## O6PaScSr2 [P2_1/c], spin polarization neglected
r2SCAN results
density: 6.24 g/cm³
cohesive energy: 6.75 eV/atom

## GaHf3 [P6_3/mmc]
r2SCAN results
density: 12.62 g/cm³
energy above competing phases: 112 meV/atom
cohesive energy: 5.72 eV/atom
states at Fermi level: 0.61 per eV per atom

## IrLi2MgSi [R3m]
PBEsol results
density: 6.12 g/cm³
states at Fermi level: 0.16 per eV per atom

## PRh2 [Fm-3m]
PBEsol results
density: 9.531 g/cm³
mean distance to the nearest neighbour: 2.375 Å
lattice constant a: 5.485 Å
mean distance from the Rh site to its 4 nearest neighbours: 2.375 Å
experiment: density = 9.13 g/cm³ (cubic), a = 5.516 Å

## Mn2Se3 [Immm]
r2SCAN results
density: 5.36 g/cm³
energy above competing phases: 58 meV/atom
cohesive energy: 3.53 eV/atom
states at Fermi level: 0.40 per eV per atom

## LiFeO2 [C2/c]
r2SCAN+U results
density: 4.37 g/cm³
energy above competing phases: 13 meV/atom
experiment: LiFeO2 (cubic, Fm-3m): density = 4.368 g/cm³ (single crystal)

## SrPdSn3 [I4mm]
PBE results
density: 6.76 g/cm³
energy above competing phases: -31 meV/atom
cohesive energy: 3.53 eV/atom
states at Fermi level: 0.39 per eV per atom

## ClI2In3 [C2/m]
r2SCAN+rVV10 results
density: 5.21 g/cm³
energy above competing phases: 12 meV/atom
cohesive energy: 2.70 eV/atom

## LiMg2MnO4 [C2/c]
r2SCAN+U results
density: 4.00 g/cm³
states at Fermi level: 0.033 per eV per atom

## Bi2Na5 [R-3m]
r2SCAN results
density: 4.44 g/cm³
energy above competing phases: 82 meV/atom
cohesive energy: 1.83 eV/atom
states at Fermi level: 0.28 per eV per atom

## Ca2IrSi [Amm2]
r2SCAN results
density: 5.17 g/cm³
cohesive energy: 4.63 eV/atom
states at Fermi level: 0.44 per eV per atom

## BBa2Br3H4 [R3m]
r2SCAN+rVV10 results
density: 4.03 g/cm³
cohesive energy: 3.85 eV/atom

## VReCo2B2 [Pmn21]
r2SCAN results
density: 10.97 g/cm³
energy above competing phases: -3 meV/atom
cohesive energy: 6.12 eV/atom
states at Fermi level: 0.31 per eV per atom

## Cu4HoPd [Cmmm]
r2SCAN results
density: 9.76 g/cm³
states at Fermi level: 0.427 per eV per atom

## CuPdSn [I4/mmm]
PBEsol results
density: 9.79 g/cm³
states at Fermi level: 0.34 per eV per atom

## Mn2O4V [Imma]
r2SCAN+U results
density: 4.69 g/cm³
energy above competing phases: 14 meV/atom